First-principles data

orthorhombic ScNbB4 [Immm, No. 71] was studied in r²SCAN, where its Im ε_inter at ħω = 3 eV equals 12 and its Im ε_inter at ħω = 5 eV equals 9.4.
tetragonal ScHf2Zr4Ti [P4/mmm, No. 123] was studied in r²SCAN, where its Im ε_inter at ħω = 0.5 eV equals 64, its Im ε_inter at ħω = 0.75 eV equals 47, its Im ε_inter at ħω = 1 eV equals 39, its Im ε_inter at ħω = 1.25 eV equals 31, its Im ε_inter at ħω = 1.5 eV equals 26 and its Im ε_inter at ħω = 2 eV equals 16.
SrAgGaAl2 [Imm2] was studied in r²SCAN, where its Im ε_inter at ħω = 0.5 eV equals 29, its Im ε_inter at ħω = 0.75 eV equals 26, its Im ε_inter at ħω = 1 eV equals 17, its Im ε_inter at ħω = 1.25 eV equals 13, its Im ε_inter at ħω = 1.5 eV equals 14 and its Im ε_inter at ħω = 2 eV equals 18.
monoclinic Ag2Zn5Ga5 [C2/m, No. 12] was studied in r²SCAN, where its Im ε_inter at ħω = 0.5 eV equals 204, its Im ε_inter at ħω = 0.75 eV equals 117, its Im ε_inter at ħω = 1 eV equals 83, its Im ε_inter at ħω = 1.25 eV equals 65, its Im ε_inter at ħω = 1.5 eV equals 52 and its Im ε_inter at ħω = 2 eV equals 29.